First-principles data

compound  symmetry  system  functional  remark  result  lab value
Cl₆KPuSn  P4₂nm, #102  -  r²SCAN+U  -  sizes of spin moments (with spin-orbit coupling, Pu) 4.56 μB; net spin moment (with spin-orbit coupling) 4.85 μB per formula unit  -
O₆PdSe₂Sr  C2/c, #15  -  r²SCAN shifted to the HSE06 gap  -  refractive index at long wavelengths 1.91; electronic permittivity 3.64; refractive index at 589 nm 1.95; birefringence at long wavelengths 0.212; birefringence at 589 nm 0.239; Abbe number 28  -
La₂LiNi₄Si₃  P4̄m2, #115  -  r²SCAN  -  nearest neighbours (Ni–Si) 2.36 Å; nearest neighbours (Li–Ni) 2.41 Å; nearest neighbours (La–Ni) 3.11 Å  -
MnNiRhSn  I4̄m2, #119  -  r²SCAN  -  interband ε2 (3 eV) 10; interband ε2 (5 eV) 7.9  -
eta-AuSn₄  Ccce, #68  (130) surface plane  r²SCAN  -  surface energy 0.45 J/m²  -
MgNb₄O₁₀  P1, #1  mobile holes (h⁺)  HSE06+SOC  -  Seebeck coefficient at 300 K (doping 1e+18 per cm³) 690 μV/K; Seebeck coefficient at 300 K (doping 1e+19 per cm³) 492 μV/K; Seebeck coefficient at 300 K (doping 1e+20 per cm³) 296 μV/K; Seebeck coefficient at 300 K (doping 1e+21 per cm³) 118 μV/K  -
Ta₃TiW₄  Immm, #71  -  r²SCAN  -  electrons per atom (filled shells, Ti 3d) 2.8; band centre from the Fermi level (filled shells, Ti 3d) -1.35 eV; electrons per atom (filled shells, Ta 5d) 4.1; band centre from the Fermi level (filled shells, Ta 5d) -1.95 eV; electrons per atom (filled shells, W 5d) 5.0; band centre from the Fermi level (filled shells, W 5d) -2.27 eV  -
AlCrMgO₄ spinel  Imma, #74  at 600 K  r²SCAN+U  -  lattice thermal conductivity 17 W/(m K); isotopically pure lattice thermal conductivity 18 W/(m K); lattice thermal conductivity in 100 nm grains 11 W/(m K); lattice thermal diffusivity 4.6 mm²/s; isochoric heat capacity 3.76 MJ/(m³ K); heat capacity weighted anharmonic linewidth percent of frequency 1.4  -
perovskite KO₃Ta  -  -1% biaxial strain in the (110) plane  r²SCAN  -  mean electron effective mass 0.41 electron masses  unstrained KO3Ta (perovskite, Pm-3m): electron mass 0.8 m_e (density-of-states, Seebeck coefficient)
Cu₂F₉HgTl₃  P3̄m1, #164  -  HSE  -  computed least direct gap 3.04 eV  -
BiLiNpS₄  Imma, #74  -  r²SCAN+rVV10  -  mean electron effective mass 9.70 electron masses  -
CmPd₃  Pm3̄m, #221  +3% uniaxial strain along [110]  HSEsol  -  computed band gap 0.00 eV  -
ordered Zr₀.₅Ti₁.₅C  R3̄m, #166  -  r²SCAN  -  volume 14.4 Å³ per atom  -
AuRh₂Y₂  P4/mbm, #127  (101) surface plane, 10.1 Å film  TM  -  work function 3.33 eV  -
Ca2MgSi2O7  P-421m  electrons  HSE06+SOC  -  Seebeck coefficient at 600 K (doping 1e+18 per cm³) -490 μV/K; Seebeck coefficient at 600 K (doping 1e+19 per cm³) -294 μV/K; Seebeck coefficient at 600 K (doping 1e+20 per cm³) -121 μV/K  -
NbPdZr₂  P4/mmm, #123  (100) surface plane, outermost layer half a plane of Zr, subsurface NbPd  r²SCAN  -  surface energy 2.17 J/m²  -
CaIr3Si7  R-3c  dilute Mn solute  r²SCAN  it replaces Ca; with a chemical potential of -2.0 eV for the replaced atom  heat of solution from its element 0.09 eV  -
AlGaS₄Sr  P4/nbm, #125  -  r²SCAN  -  vibrational free energy (50 K) 42 meV/atom; vibrational free energy (100 K) 39 meV/atom; vibrational free energy (200 K) 24 meV/atom; vibrational free energy (298 K) -1 meV/atom; vibrational free energy (600 K) -118 meV/atom; vibrational free energy (1000 K) -332 meV/atom  -
AsLiNa₂Se₄  I4̄, #82  -  PET-OMat-S (machine-learned potential)  -  lowest optical phonon at the zone centre (negative if imaginary) 31.83 cm⁻¹  -
YCu4Be  P-6m2  -  r²SCAN  -  density 6.95 g/cm³; energy above competing phases 34 meV/atom; cohesive energy 4.08 eV/atom; states at Fermi level 0.57 per eV per atom  -
AsMg₃Sb  P3m1, #156  -  HSE06+D3  -  bulk modulus in HSE06 58 GPa; shear modulus in HSE06 24 GPa; Young's modulus in HSE06 63 GPa; ratio of bulk to shear modulus 2.42; shear modulus of the softest plane and direction 12.7 GPa  -
Br₃InK  P3̄, #147  Hᵢ  DD-RSH-CAM  further charges may be stable  transition level above valence band (+1/-1) 3.15 eV; transition level below conduction band (+1/-1) 1.52 eV  -
CuSbTe₂  Pnma, #62  temperature: 300, bands: hse06, carriers: holes, doping: 19  r²SCAN's bands fitted to HSE06's (with spin-orbit coupling)  -  band gap of the bands used, in HSE06 with spin-orbit coupling 0.67 eV  -
HgGe2O5  C2/c  (100) surface  r²SCAN  -  surface ionization energy 7.21 eV  -
AuPdS₂  R3̄m, #166  -  r²SCAN  -  field gradient Vzz (S) 1.35 ×10²¹ V/m²; field gradient's asymmetry (S) 0.00; quadrupole coupling size (S) 2.27 MHz; highest NQR line (S) 1.13 MHz  -
Cs₄Ge₁₃K₃  P3m1, #156  -  r²SCAN  -  density 3.16 g/cm³; energy above competing phases 130 meV/atom; cohesive energy 2.88 eV/atom; states at Fermi level 0.48 per eV per atom  -
Ga₅Ge₃Sr₂  P4̄m2, #115  -  r²SCAN  -  reflectance (450 nm) 64 %; reflectance (550 nm) 58 %; reflectance (633 nm) 60 %; reflectance (650 nm) 60 %  -
AsSeSi₂Ti₂  P4mm, #99  -  r²SCAN  -  volume 15.9 Å³ per atom  -
Nb₂O₆Pb  Pbcn, #60  -  r²SCAN  -  formation energy -2.54 eV per atom  -
amorphous O₀.₆La₀.₄  -  Cuᵢ, mean over sites  HSE  this method missed its lab check; a learned potential made the glass; often inside a band  vertical level above valence band (charge +1 to +2) 0.13 eV; vertical level below conduction band (charge +1 to +2) 4.57 eV  -
FeCo(110) [Pm3̄m] on a BaTiO₃(110) [P4mm] substrate  -  -  r²SCAN+rVV10 with HSE06 band edges  this method failed a lab check: a barrier's change between two metals on one substrate  electron barrier 0.0376 eV; hole barrier 3.25 eV  -
Ge₃O₈Sn  Immm, #71  -  r²SCAN  -  strongest infrared line 469 cm-1; strongest infrared line's intensity 2856 km/mol; total infrared intensity 9825 km/mol; highest polar longitudinal frequency 815 cm-1  -